{"compound": "K2HgTiO4", "space_group": "C2", "method": "DFT-r2SCAN", "valence-band separation Ev1 − Ev2 [eV]": 0.51}
{"compound": "La2HfIr4Si3", "space_group": "P-4m2, #115", "method": "DFT-r2SCAN", "reflectance (λ = 450 nm) [%]": 45, "reflectance (λ = 550 nm) [%]": 41, "reflectance (λ = 633 nm) [%]": 42, "reflectance (λ = 650 nm) [%]": 42}
{"compound": "BaSrCu2S2F2", "space_group": "P4mm, #99", "method": "DFT-PBEsol", "electron effective mass m* [m_e]": 0.52}
{"compound": "RbBi2F8", "space_group": "C2/m, #12", "method": "DFT-r2SCAN", "interband contribution to ε2 at 0.5 eV": 5.6, "interband contribution to ε2 at 0.75 eV": 0.64, "interband contribution to ε2 at 1 eV": 0.11, "interband contribution to ε2 at 1.25 eV": 0.01, "interband contribution to ε2 at 1.5 eV": 0.00, "interband contribution to ε2 at 2 eV": 0.35}
{"compound": "NdNi2B2C", "space_group": "I4/mmm", "method": "DFT-r2SCAN", "intraband plasma frequency [eV]": 4.58, "rms Fermi velocity ⟨v_F²⟩^(1/2) [×10⁵ m/s]": 5.06, "figure of merit ρ0λ [×10⁻¹⁶ Ω m²]": 12.3, "smallest principal plasma frequency [eV]": 3.71, "maximum plasma energy ħω_p [eV]": 4.96, "best-axis ρλ [×10⁻¹⁶ Ω m²]": 10.3}
{"compound": "ErCuAs2", "space_group": "P4/nmm, #129", "method": "DFT-r2SCAN", "ħω_p (intraband, unscreened) [eV]": 5.40, "minimum unscreened plasma energy over polarizations [eV]": 1.29, "energy of the lowest plasmon mode [eV]": 17.38, "solar absorptivity of the opaque material [%]": 46, "T_vis of a 10 nm film [%]": 37, "hyperbolic spectral bandwidth Δ(ħω) [eV]": 0.96}
{"compound": "K2Mn(PO4)2", "space_group": "P-3, #147", "method": "r2SCAN+U", "valence band edge splitting ΔEv between spin channels [eV]": 0.03, "spin splitting between the conduction band edges [eV]": 0.82}
{"compound": "Hf2NiGe", "space_group": "P21/m, #11", "method": "DFT-r2SCAN", "formation energy from the elements [eV/atom]": -0.66}
{"compound": "wolframite-type GaTaO4", "space_group": "P2/c", "system": "Ta vacancy", "method": "r2SCAN with HSE06 band edges", "remark": "further charges may be stable", "number of unpaired spins in charge state +3": 0.00, "number of unpaired spins in charge state +2": 1, "number of unpaired spins in charge state 0": 1, "number of unpaired spins in charge state -1": 0.00, "number of unpaired spins in charge state -4": 1, "number of unpaired spins in charge state -5": 0.00}
{"compound": "Sr2DyNbO6", "space_group": "P21/c, #14", "system": "europium substitutional on dysprosium", "method": "r2SCAN with HSE06 band edges", "ZPL (e⁻ capture at q = +1) [eV]": 3.57, "relaxation energy E_rel (electron capture, initial charge +1) [eV]": 0.64, "mean phonon energy ħω for electron capture at q = +1 [meV]": 73, "S (Huang–Rhys, lower bound) for e⁻ capture at q = +1": 8.8, "classical nonradiative multiphonon (NMP) barrier for electron capture in charge state +1 [eV]": 3.36, "emission peak energy for radiative electron capture in charge state +1 [eV]": 2.93}
{"compound": "tetragonal silicon disulfide", "system": "+2.25% shear strain between [110] and [001]", "method": "DFT-HSE06", "theoretical minimum vertical band gap [eV]": 4.342}
{"compound": "MoSe2 monolayer in contact with Ag (100)", "method": "r2SCAN+rVV10", "rigid work of separation [J/m2]": 0.789, "interlayer distance [Å]": 2.71, "WF of the contact [eV]": 4.361}
{"compound": "CaCoGe3", "space_group": "Cmmm, #65", "method": "DFT-r2SCAN", "magnetic moment per atom [μB per atom]": 0.00}
{"compound": "KCeCoF6", "space_group": "P-31c, #163", "method": "r2SCAN+U", "formation energy from the elements [eV/atom]": -3.35}
{"compound": "Mg5Ni3O8", "space_group": "R-3m", "method": "r2SCAN+U", "basal-plane hole effective mass [m_e]": 2.4}
{"compound": "Sr4Y2Cu4Fe2O15", "space_group": "Fmmm, #69", "method": "r2SCAN+U", "Vzz at the Sr nucleus [×10²¹ V/m²]": 2.56, "asymmetry parameter of the electric field gradient at Sr": 0.15, "magnitude of the Sr quadrupole coupling constant [MHz]": 18.9, "highest nuclear quadrupole resonance frequency of strontium [MHz]": 3.15, "Vzz at the Y nucleus [×10²¹ V/m²]": -5.16, "asymmetry parameter of the electric field gradient at Y": 0.62}